First-principles data

DFT (r2SCAN) run on monoclinic Y2RuGeSi (C2/m) finished: total magnetic moment per atom = 0.0 μ_B/atom
DFT (r2SCAN) run on trigonal NaNpPd2P2 (P-3m1) finished: total magnetic moment per atom = 0.0 μ_B/atom
DFT-PBEsol run on tetragonal EuAg3Ga (I4mm) finished: total magnetic moment per atom = 1.4 μ_B/atom
hybrid DFT (HSE06) run on cubic GdRu2 (Fd-3m) (remark: not the ground state) finished: total magnetic moment per atom = 0.1 μ_B/atom; vs experimental value: GdRu2 (MgZn2 type, P63/mmc): saturation moment per atom 2.1 μB (0 K)
TPSS run on α-iron, uniaxial strain ∥ [111]: -0.8% finished: total magnetic moment per atom = 2.2 μ_B/atom; vs experimental value: unstrained Fe (Im-3m): saturation moment per atom 2.22 μB (bulk)
DFT (r2SCAN) run on CdNp4O12 (P-1) finished: total magnetic moment per atom = 0.2 μ_B/atom
r2SCAN+rVV10 run on monoclinic Ag3GaSnO5 (P2/c) finished: total magnetic moment per atom = 0.0 μ_B/atom